Computed values

Calculations on Y2O2(SeO3) (Cmc21) with r2SCAN+rVV10 yield a volume of the unit cell of 467.8 Å³, a number of atoms in the cell of 32 and a volume per atom of 14.62 Å³.
Calculations on Mg2CdHg2S5 (I-4m2) with MACE-MPA-0 (machine-learned potential) yield a volume of the unit cell of 507.3 Å³ and a number of atoms in the cell of 20.
With MACE-MPA-0 (machine-learned potential), we obtain for MnNi3Co (I4mm) a volume of the unit cell of 115.5 Å³ and a number of formula units Z of 2.
With r2SCAN, we obtain for BaLa2FeN4 (Cmcm) a volume of the unit cell (Z = 4) of 567.4 Å³ and a volume per atom of 17.73 Å³.
Calculations on Ba5W4O15 (P-3m1) with r2SCAN+rVV10 yield a volume of the unit cell (24 atoms) of 326.6 Å³.
Calculations on Ag4TeSe5 (I4/m) with HSE06 yield a volume of the unit cell of 437.8 Å³ and a number of atoms in the cell of 20.
With PET-OMAD-S (machine-learned potential), we obtain for ScRhPtSn (I-4m2) a volume of the unit cell of 132.5 Å³ and a number of formula units Z of 2.
Calculations on MgSnS2 (R-3m) with r2SCAN+rVV10 yield a volume of the unit cell (hexagonal axes) of 253.2 Å³ and a number of atoms in the cell of 12.
With MACE-MPA-0 (machine-learned potential), we obtain for CdIn2SiO6 (P-6m2) a volume of the unit cell of 133.5 Å³ and a number of atoms in the cell of 10.
Calculations on Tl2SnGeI6 (R3) with optB86b-vdW yield a volume of the unit cell (hexagonal axes) of 1241 Å³, a number of formula units Z of 3 and a volume per atom of 41.36 Å³.
Calculations on Mo3Ru2Cu3 (P-4m2) with r2SCAN yield a volume of the unit cell of 109.4 Å³, a number of formula units Z of 1 and a volume per atom of 13.67 Å³.
With MACE-MPA-0 (machine-learned potential), we obtain for AlTaC2 (P4/mmm) a volume of the unit cell of 42.99 Å³ and a number of formula units Z of 1.
Calculations on RhCu3Al3 (R3m) with MACE-MPA-0 (machine-learned potential) yield a volume of the unit cell (hexagonal axes, 21 atoms) of 289.8 Å³.
With HSE06, we obtain for CsK2Na2H5 (C2/m) a volume of the unit cell of 444.5 Å³ and a number of atoms in the cell of 20.
Calculations on Pt4GeS4Se (R3m) with PBEsol yield a volume of the unit cell (hexagonal axes) of 488.3 Å³, a number of formula units Z of 3 and a volume per atom of 16.28 Å³.
Calculations on MnFe3B8 (Pm) with r2SCAN yield a volume of the unit cell of 85.80 Å³, a number of atoms in the cell of 12 and a volume per atom of 7.150 Å³.